[r²SCAN] monoclinic Li3Sc(BO3)2 (No. 14): electron effective mass = 2.50 m_e